DFT results

MoCrCo2 in #225 / r²SCAN / unit cell volume: 201.9 Å³ / number of atoms in the cell: 16 / volume per atom: 12.62 Å³
BaAl4 in #139 / r2SCAN+rVV10 / unit cell volume (Z = 2): 234.3 Å³
chalcopyrite-type NaPN2 / r2SCANh / unit cell volume: 170.6 Å³ / number of formula units Z: 4
Ga4In2PSb5 in #156 / r²SCAN / unit cell volume: 353.4 Å³ / number of formula units Z: 1 / volume per atom: 29.45 Å³
RhCuAl2 in #99 / GGA-PBE / unit cell volume: 56.17 Å³ / number of atoms in the cell: 4
CoNiSn in #216 / PET-OMat-S (machine-learned potential) (remark: not the ground state) / unit cell volume: 191.7 Å³ / number of atoms in the cell: 12 / volume per atom: 15.98 Å³
MnCo4Ga3 in #166 / PET-OMat-S (machine-learned potential) / unit cell volume (hexagonal axes): 285.5 Å³ / number of atoms in the cell: 24
Hg2GeSiP4 in #82 / HSE / unit cell volume: 347.4 Å³ / number of formula units Z: 2
Zr2Sn3Se10 in C2/m / r2SCAN+rVV10 / unit cell volume: 790.9 Å³ / number of formula units Z: 2
Tb5Ni2In4 in Pbam / r²SCAN / unit cell volume: 513.3 Å³ / number of atoms in the cell: 22
Mg2Ir5B2Sb in #127 / GGA-PBEsol / unit cell volume: 273.0 Å³ / number of formula units Z: 2
Nb3Ta2N5 in #8 / r²SCAN / unit cell volume: 216.9 Å³ / number of atoms in the cell: 20